DFT results

When SiSe2 [Ibam] (+1.5% biaxial strain in the (100) plane, other dimensions held) is calculated with PBE+D3(BJ), the static dielectric constant κ is 6.7.
When CsCu₃S₂ [P3̄m1] is calculated with r²SCAN+rVV10, the E_form is -0.59 eV/atom.
When K5Ba2P3 [P63/mmc] is calculated with r²SCAN+rVV10, the atomic volume is 33.0 A^3/atom.
We ran HSE06 on Au₄ClI₃ [Cmm2] and found that its theoretical energy band gap is 1.92 eV.
When Ac2O2Te [P-3m1] is calculated with r²SCAN+rVV10, the atomic volume is 24.8 A^3/atom.
When B₂Be₃Si [I4̄2d] is calculated with PBE, the atomic volume is 8.6 A^3/atom.
We ran PBEsol on Cd₂SeTe [P4̄m2] (biaxial ε_∥ = -0.8%, (001) plane) and found that its minimum optical phonon frequency ω_min at the Γ point (imaginary modes negative) is 34.99 cm-1.
We ran r2SCAN on MgNi₁₁ [Immm] and found that its maximum local magnetic moment is 0.89 Bohr magnetons, its saturation magnetization is 0.65 T, its abs((N_↑ − N_↓)/(N_↑ + N_↓)) at E_F is 69 % and its E(lowest non-FM order) − E(FM) is 47 meV per magnetic atom.
When LiRu2ZnP2 [P4mm] is calculated with LDA, the R(58.4 nm) from TDDFT is 14.4 %, the R(30.4 nm) from TDDFT is 0.43 %, the inverse absorption coefficient α⁻¹ at 58.4 nm from time-dependent density functional theory is 11.6 nm and the inverse absorption coefficient α⁻¹ at 30.4 nm from time-dependent density functional theory is 32.7 nm.
When ILa₂P [P3̄m1] is calculated with r2SCAN, the atomic volume is 31.8 A^3/atom.
We ran PBE on Ag₂MnSe₄Sn [Pmn2₁] and found that its E_form is -0.29 eV/atom.
When InN₂Sc [P4/mmm] ((1,1) superlattice) is calculated with PET-OMat-S (machine-learned potential), the atomic volume is 12.3 A^3/atom.